Calculated properties

Task: estimate the r²SCAN result for monoclinic FeSc₂O₄(OH) (space group Cc).
Answer: max. atomic moment 3.78 μB, μ_0M_s 0.00 T and FM stabilisation energy against the most favourable competing order -112 meV per magnetic atom

Q: What does GGA-PBE give for monoclinic CsFeSeO₄ (space group C2)?
A: The max. atomic moment is 3.18 μB, the μ_0M_s is 0.00 T and the FM stabilisation energy against the most favourable competing order is -605 meV per magnetic atom.

Q: What does r²SCAN+U give for monoclinic Li₄GaCr₃O₈ (space group P2/m)?
A: The max. atomic moment is 2.43 μB, the μ_0M_s is 0.00 T and the FM stabilisation energy against the most favourable competing order is -33 meV per magnetic atom.

In experiments on Co0.25Ni0.75 (alloy, Fm-3m), the saturation moment per atom is 0.89 μB. In experiments on CoNi3 (Fm-3m), the ordered moment is 1.9 μB (for Co, neutron diffraction).
Task: estimate the GGA-PBE result for L12 CoNi₃.
Answer: max. atomic moment 1.77 μB, μ_0M_s 1.00 T, modulus of the electron spin polarization P(EF) 81 % and FM stabilisation energy against the most favourable competing order 52 meV per magnetic atom